Computed values

At the TPSS level, rhombohedral NiRhSi$_{4}$ (R$\bar{3}$m) shows a DOS within ~0.2 eV of E$_{F}$ of 0.194 states/eV per atom.

According to SCAN+rVV10, orthorhombic PbFe$_{5}$ (Cmmm) has a DOS within ~0.2 eV of E$_{F}$ of 0.648 states/eV per atom, an electron spin polarization in an energy window around E$_{F}$ of -48.24 % and a maximum spin magnetic moment on a single atom of 2.884 Bohr magnetons.